{"formula": "Fe6ZnSn", "sg": "P2/m", "xc": "LDA", "remark": "another spin order may be lower", "magnetic moment per formula unit [μB]": 14.45}